Simulation summary

r2SCAN + spin-orbit coupling gives Sn₃MgCu₂S₈ (R3̄m, No. 166) (remark: The undoped crystal's own electrons and holes change the coefficient by 10 μV/K or more up to 10¹⁸ per cm³ at 600 K and up to 10¹⁹ at 900 K, and the second set's often at heavier doping and lower temperature too. Those values, of which some even have their sign reversed, hang on the gap, and on giving electrons and holes the same relaxation time. r2SCAN usually makes a gap too narrow. HSE06 gives these bands a gap of 1.40 eV) an undoped thermopower at 600 K with ∇T along a of -286 μV K⁻¹, an undoped thermopower at 900 K with ∇T along a of -254 μV K⁻¹, a thermopower S (undoped, c direction, 600 K) of -422 μV K⁻¹ and a thermopower S (undoped, c direction, 900 K) of -322 μV K⁻¹. r2SCAN gives RhLaGe₂ (Cmcm, No. 63) a modulus of rigidity of 42.6 GPa, a Young's modulus of 113 GPa, a Poisson's coefficient ν of 0.32, a mass density of 7.76 g/cm^3, a bulk modulus (K) of 106 GPa and an elastic anisotropy (universal index) of 0.32. r2SCAN gives Ga₄InZn₂ (Immm, No. 71) a width of the hyperbolic region of 0.00 eV and an average imaginary part of the interband relative permittivity (800–2500 nm) of 81. r2SCAN+rVV10 predicts that P3̄m1 CaI₂(0001) on Pm3̄m SrTiO₃(110) has a work per unit area to separate the interface into two free surfaces of 0.251 J/m2, a shortest interfacial contact distance of 3.35 Å and an interface dipole of -0.249 eV.